Simulation summary

Q: What does r2SCAN+U give for Cs₂TlVF₆ in #225?
A: The unit-cell volume (Z = 4) is 786.4 Å³ and the volume per atom is 19.66 Å³.

Q: What does r2SCAN+D3(BJ)+SOC give for CdZnSeTe in #156?
A: The volume of the conventional unit cell is 225.6 Å³ and the number of atoms in the cell is 8.